formula & symmetry & method & remark & result \\
\hline
MnNiSb2 & P-3m1 & r2SCAN+SOC & not the ground state & net moment 4.13 μB per formula unit \\
CrPd2 & P21/m & r2SCAN & - & total magnetic moment 0.00 μB/formula unit \\
CaAu3BiF2 & P4/nmm & r2SCAN & - & magnetic moment 0.00 μB per formula unit \\
NaCl-type PuSe & - & PBEsol & another spin order may be lower & net magnetic moment 5.72 μB per formula unit \\